When the (101) surface of CaAg4 (space group I4/m) (top layer Ca, then Ag and, on the other side, top layer Ag, then Ag and Ag) is calculated with r²SCAN, the mean surface energy is 0.90 J/m² and the mean tensile surface stress averaged over directions is 1.4 N/m. We ran mBEEF on LiCa2AgBr6 (space group R3) (+1.5% uniaxial strain along [1-100]) and found that its calculated band gap is 4.14 eV. We ran r2SCAN+rVV10 with HSE06 band edges on Cr on Al's site in Ag2Al2Te3S (space group C2) and found that its unpaired electrons (charge +1) is 2, its unpaired electrons (charge 0) is 3, its unpaired electrons (charge -1) is 4 and its unpaired electrons (charge -2) is 5. When Cr2GaC (space group P63/mmc) is calculated with r²SCAN, the unscreened plasma energy of free electrons is 2.40 eV, the least unscreened plasma energy over polarisations is 1.27 eV, the lowest plasmon is 13.54 eV, the sunlight absorbed by an opaque piece is 47 %, the daylight through a 10 nm film is 21 % and the width of hyperbolic range is 0.00 eV.